DFT results

Formula; Symmetry; Case; Functional; Remark; Result; experiment
RbMgCl3·6H2O; C2/c; -; HSE06; -; "calculated least direct gap 6.68 eV; calculated band gap with spin-orbit coupling 6.67 eV"; -
perovskite NdRhO3; -; -; r²SCAN; -; static dielectric constant 17.8; -
La2TcO6; P21/c; -; r2SCAN shifted to the HSE06 gap; -; "refractive index at long wavelengths 2.39; electronic permittivity 5.70; refractive index at 589 nm 1.76; birefringence at long wavelengths 0.226; birefringence at 589 nm 0.674; onset of direct absorption at 1 per μm 1.54 eV"; -
Sr2Pd4CuSn3; P-4m2; -; r²SCAN; -; "quadrupole coupling size (Cu) 9.04 MHz; highest NQR line (Cu) 4.52 MHz"; -
KSeS7; Cm; -; vdW-DF3-opt2; -; formation energy -0.26 eV/atom; -
Y2BiO2; I4/mmm; -; PET-OMAD-S (machine-learned potential); -; volume 19.6 Å³/atom; -
MgZnSe2; P-4m2; native Mg interstitial (Mg_i); r2SCAN+rVV10 with HSE06 band edges; further charges may be stable; "zero phonon line (hole capture at charge 0) 1.98 eV; relaxation energy (hole capture at charge 0) 0.50 eV; mean phonon energy (hole capture at charge 0) 27 meV; lower bound on the Huang Rhys factor (hole capture at charge 0) 18.2; classical barrier to nonradiative capture (hole capture at charge 0) 1.10 eV; emission peak if radiative (hole capture at charge 0) 1.48 eV"; -
tetradymite-type Bi2Te2Se; R-3m; holes; r2SCAN with spin–orbit coupling; The undoped crystal's own electrons and holes change the coefficient by 10 μV/K or more up to 10¹⁸ per cm³ at 300 K, up to 10¹⁹ at 600 K and up to 10²⁰ at 900 K, and the second set's often at heavier doping and lower temperature too. Those values, of which some even have their sign reversed, hang on the gap, and on giving electrons and holes the same relaxation time. r2SCAN usually makes a gap too narrow. HSE06 gives these bands a gap of 0.27 eV; "Seebeck coefficient at 900 K (doping 1e+19 per cm³) 43 μV/K; Seebeck coefficient at 900 K (doping 1e+20 per cm³) 229 μV/K; Seebeck coefficient at 900 K (doping 1e+21 per cm³) 126 μV/K"; -
Ru6Al5As; Immm; -; r²SCAN; -; "elastic constant (C44) 123 GPa; elastic constant (C55) 118 GPa; elastic constant (C66) 121 GPa"; -
Sr2ZnSnN; P21/m; -; r2SCAN+rVV10; -; "field gradient Vzz (Zn) -13.6 ×10²¹ V/m²; field gradient's asymmetry (Zn) 0.51; quadrupole coupling size (Zn) 40.2 MHz; highest NQR line (Zn) 11.5 MHz; field gradient Vzz (Sn) 28.8 ×10²¹ V/m²; field gradient's asymmetry (Sn) 0.25"; -
YZrNi2; P21/m; (11-2) surface, NM calculation; r²SCAN; -; surface energy 1.53 J/m2; -
F-43m CuBr(110) on Fm-3m Li2S(110); -; -; r2SCAN+rVV10; -; "work of separation 0.90 J/m²; shortest distance across 2.20 Å; interface dipole 0.96 eV"; -
GdI3; C2/m; -; r2SCAN+rVV10; -; "energy above hull 0.0 meV/atom; cohesive energy 3.75 eV/atom; density 5.15 g/cm³; formation energy with spin-orbit coupling -1.574 eV/atom"; "GdI3 (BiI3 type, R-3): density = 5.22 g/cm³ (doped with 2% Ce); GdI3 (R-3): formation enthalpy = -615 kJ/mol (298 K)"
C5H9N9; P21/m; -; r2SCAN+rVV10; -; "energy above hull 295 meV/atom; cohesive energy 4.40 eV/atom; density 1.65 g/cm³"; -
KTl2Sc3F12; R-3m; -; r²SCAN; -; "electrons per atom (filled shells, Sc 3d) 1.0; band centre from the valence band top (filled shells, Sc 3d) -3.54 eV; electrons per atom (filled shells, F 2p) 5.6; band centre from the valence band top (filled shells, F 2p) -2.70 eV"; -
CeHf3O8; P-1; N at the O position (NO), site multiplicity 2, Wyckoff letter i, coordinates 0.01, 0.48, 0.12; r2SCAN with HSE06 band edges; -; "transition level above valence band (+3/+2) 1.37 eV; transition level below conduction band (+3/+2) 2.55 eV"; -